Calculated properties

With r²SCAN, we obtain for Ca3Sc2Sn3 (P63/mcm) a volume of the conventional unit cell of 448.8 Å³, a number of formula units Z of 2 and a volume per atom of 28.05 Å³. With GGA-PBE, we obtain for Al<sub>2</sub>NP (P3m1, No. 156) a volume of the conventional unit cell (4 atoms) of 61.07 Å³. Calculations on KPuO(PO<sub>4</sub>) (C2/c, No. 15) with r²SCAN+U yield a unit cell volume of 490.9 Å³ and a number of atoms in the cell of 32. Calculations on IrRh2Co2Pt3 (Fmmm) with MACE-MPA-0 (machine-learned potential) yield a volume of the conventional unit cell (Z = 4) of 452.2 Å³. With r²SCAN, we obtain for Cr<sub>2</sub>TiTe<sub>4</sub> (C2/m, No. 12) a volume of the conventional unit cell (14 atoms) of 355.7 Å³. With r²SCAN, we obtain for Ti3CoIr2Al6 (Cmmm) a conventional cell volume of 347.7 Å³ and a number of formula units Z of 2. Calculations on YHSe<sub>2</sub> (P2<sub>1</sub>/m, No. 11) with vdW-DF2 yield a unit cell volume (8 atoms) of 212.0 Å³. Calculations on CuHgAs (P63mc) with HSE (remark: doubtful: it relaxed to a cell whose proportions differ from the given one's by over 8%) yield a volume of the unit cell of 129.3 Å³, a number of atoms in the cell of 6 and a volume per atom of 21.55 Å³.